Computed values

crystal & symmetry & functional & unit cell volume [Å³] & number of atoms in the cell & volume per atom [Å³] \\
\hline
Cs$_{2}$TlAlCl$_{6}$ & Fm$\bar{3}$m & r2SCAN meta-GGA & 1244 & 40 & 31.10 \\